Computed values

crystal & space group & case & functional & remark & result \\
\hline
C$_6$H$_{16}$I$_4$N$_2$Pb & P2$_1$/c, #14 & - & r2SCAN+rVV10 & - & per-atom electron population of the occupied Pb(6p) states 1.6; occupied Pb 6p band center relative to the valence band maximum -3.21 eV; per-atom electron population of the occupied C(2p) states 3.0; occupied C 2p band center relative to the valence band maximum -4.98 eV; per-atom electron population of the occupied I(5p) states 5.5; occupied I 5p band center relative to the valence band maximum -1.22 eV \\
Cu3SbS4 & Pmn21 & holes & r2SCAN + SOC & The undoped crystal's own electrons and holes change the coefficient by 10 μV/K or more up to 10²⁰ per cm³ at 300 K, up to 10²⁰ at 600 K and up to 10²¹ at 900 K, and the second set's often at heavier doping and lower temperature too. Those values, of which some even have their sign reversed, hang on the gap, and on giving electrons and holes the same relaxation time. r2SCAN usually makes a gap too narrow. HSE06 gives these bands a gap of 0.49 eV & maximum power factor per unit relaxation time (PF/τ) at 300 K 8.9 ×10¹⁰ W/(m K² s); maximum power factor per unit relaxation time (PF/τ) at 600 K 25 ×10¹⁰ W/(m K² s); maximum power factor per unit relaxation time (PF/τ) at 900 K 34 ×10¹⁰ W/(m K² s) \\
Mg$_2$TiO$_4$ & C2, #5 & - & r2SCAN meta-GGA & - & CBM effective mass 8.70 m_e \\
LaCoRu & Imma, #74 & - & r2SCAN meta-GGA & - & K$_0$ 99 GPa \\
Zr3Mn2Al & P4/mmm & - & r2SCAN meta-GGA & - & per-atom electron population of the occupied Zr(4d) states 3.3; barycentre of the filled part of the Zr 4d band referenced to the Fermi energy -1.60 eV; per-atom electron population of the occupied Mn(3d) states 5.6; barycentre of the filled part of the Mn 3d band referenced to the Fermi energy -2.53 eV; per-atom electron population of the occupied Al(3p) states 2.3; barycentre of the filled part of the Al 3p band referenced to the Fermi energy -2.61 eV \\
NaScB$_{14}$ & Imma, #74 & - & r2SCAN meta-GGA & - & electron effective mass m$_n$* (density of states) 0.41 m_e; conduction-band effective DOS at 300 K 6.5e+18 cm⁻³; energy separation to the next conduction band 0.79 eV; hole effective mass 0.74 m_e; m$_{dh}$* 1.1 m_e; effective valence band density of states (300 K) 3e+19 cm⁻³ \\
BaCu2O3 & Cmmm & - & HSE06 hybrid DFT & - & max abs(m) in Cu atomic spheres 0.66 μ_B \\
ordered YPt$_2$Sn$_{0.5}$Si$_{1.5}$ & P$\bar{4}$m2, #115 & - & r2SCAN meta-GGA & - & per-atom electron population of the occupied Y(4d) states 2.1; barycentre of the filled part of the Y 4d band referenced to the Fermi energy -2.89 eV; per-atom electron population of the occupied Pt(5d) states 9.0; barycentre of the filled part of the Pt 5d band referenced to the Fermi energy -4.34 eV; per-atom electron population of the occupied Sn(5s) states 1.3; barycentre of the filled part of the Sn 5s band referenced to the Fermi energy -8.66 eV \\
Sr4AlSi3 & Pmm2 & - & r2SCAN meta-GGA & - & spectral reflectance R(λ) at 450 nm 40 %; spectral reflectance R(λ) at 550 nm 42 %; spectral reflectance R(λ) at 633 nm 38 %; spectral reflectance R(λ) at 650 nm 37 % \\
Zn2NI & Pnma & - & r2SCAN meta-GGA & - & K$_0$ 64 GPa \\
wurtzite GaN & P6$_3$mc, #186 & Ge-for-Ga substitution complexed with an In-for-Ga substitution & HSE06 hybrid DFT & - & μ$_{spin}$(q = +1) 0 μ_B \\
MgBeB$_{14}$ & Imma, #74 & - & r2SCAN meta-GGA & - & energy separation between the two highest valence bands 0.02 eV \\
Mg2AsN3 & Cmc21 & Si on As's site, in equilibrium with the phases into which the crystal would decompose & r2SCAN with HSE06 band edges & further charges may be stable & formation energy in the +1 charge state with the Fermi level at the valence band maximum 1.93 eV; formation energy in the 0 charge state with the Fermi level at the valence band maximum 1.33 eV; formation energy in the -1 charge state with the Fermi level at the valence band maximum 2.53 eV \\
LaYS$_3$ & P2$_1$/m, #11 & - & r2SCAN meta-GGA & - & per-atom electron population of the occupied La(5d) states 1.7; per-atom electron population of the occupied La(4f) states 0.2; occupied La 4f band center relative to the valence band maximum -1.67 eV; per-atom electron population of the occupied Y(4d) states 1.7; per-atom electron population of the occupied S(3p) states 4.7; occupied S 3p band center relative to the valence band maximum -2.09 eV \\
NiGa2S4 & C2/m & - & rev-vdW-DF2 & - & magnetic moment per atom 0.00 μ_B/atom \\
Ba$_6$Pt$_2$P & C2/m, #12 & - & r2SCAN+rVV10 & - & K$_0$ 15 GPa \\